Within PET-OMat-S (machine-learned potential), LaAuZn2Ga in #44 is found to have a unit-cell volume of 206.1 Å³ and a number of atoms in the cell of 10. Fe5Si7 in #107 was studied in PBEsol, where its unit-cell volume (24 atoms) equals 296.6 Å³. Mn4PbCr3O12 in Im-3 was studied in PBE+U, where its unit cell volume equals 430.8 Å³ and its number of atoms in the cell equals 40. CsMnF4 in #55 was studied in r2SCAN+U+rVV10, where its unit cell volume equals 194.9 Å³, its number of atoms in the cell equals 12 and its volume per atom equals 16.24 Å³. Within r2SCAN, MgRhSb in #62 is found to have a volume of the conventional unit cell (12 atoms) of 226.6 Å³. InAl3N4 in #25 was studied in LDA, where its conventional cell volume (8 atoms) equals 90.59 Å³ and its volume per atom equals 11.32 Å³. KNaSr2Br6 in #146 was studied in r2SCAN, where its cell volume (hexagonal axes) equals 1093 Å³ and its number of formula units Z equals 3. ZnSnO3 in Amm2 was studied in AM05+U, where its cell volume (10 atoms) equals 164.1 Å³ and its volume per atom equals 16.41 Å³. Mg3AlGaS6 in R3m was studied in BLYP, where its unit-cell volume (hexagonal axes) equals 754.2 Å³ and its number of atoms in the cell equals 33. BaMg2PbSb in #25 was studied in PET-OMat-S (machine-learned potential), where its volume of the unit cell (10 atoms) equals 309.4 Å³. Co2Al2Ge in P-3m1 was studied in TM, where its unit cell volume equals 65.64 Å³, its number of formula units Z equals 1 and its volume per atom equals 13.13 Å³. UCu5 in #216 was studied in HSE06, where its volume of the conventional unit cell equals 343.1 Å³ and its number of formula units Z equals 4. Within r2SCAN, Ir2Zn in #164 is found to have a unit cell volume (3 atoms) of 41.91 Å³ and a volume per atom of 13.97 Å³. Sr2CuO2Br2 in I4/mmm was studied in revPBE+D3, where its volume of the unit cell (Z = 2) equals 269.4 Å³ and its volume per atom equals 19.24 Å³. Within PBEsol, In6GaPAs6 in #160 is found to have a conventional cell volume (hexagonal axes) of 1136 Å³ and a number of formula units Z of 3. Within r2SCAN, Sr6Mn2TiGe3O18 in #164 is found to have a volume of the unit cell of 333.6 Å³ and a number of atoms in the cell of 30. Within LDA, MgHgS2 in #8 is found to have a volume of the conventional unit cell (16 atoms) of 374.8 Å³. Within SevenNet-0 (machine-learned potential), germanium oxide in #33 is found to have a cell volume V of 195.6 Å³ and a number of formula units Z of 4. smirnite (Bi2O2(TeO3)) was studied in r2SCAN+rVV10, where its cell volume (Z = 8) equals 1043 Å³. Within PBEsol, Hf2SiGeO8 in #82 is found to have a cell volume of 237.7 Å³ and a number of formula units Z of 2. Ta3TiMo2Pt2 in #107 was studied in HSEsol, where its unit cell volume equals 256.1 Å³, its number of atoms in the cell equals 16 and its volume per atom equals 16.00 Å³. Zr3Rh5 in #63 was studied in r2SCAN, where its volume of the unit cell equals 526.4 Å³ and its number of formula units Z equals 4. AuGaTe3 in #2 was studied in PET-OMat-S+D3(BJ) (machine-learned potential), where its unit cell volume (Z = 2) equals 283.1 Å³ and its volume per atom equals 28.31 Å³. Cs6OS2 in #87 was studied in r2SCAN+rVV10, where its unit cell volume (Z = 2) equals 641.7 Å³.